DFT results

Task: estimate the TM result for trigonal Cd6TeSe5 (space group P31m).
Answer: conventional cell volume (12 atoms) 353.0 Å³ and volume per atom 29.42 Å³

Task: estimate the SevenNet-0 (machine-learned potential) result for orthorhombic LuCuOS (space group Cmme).
Answer: volume of the unit cell (Z = 4) 249.7 Å³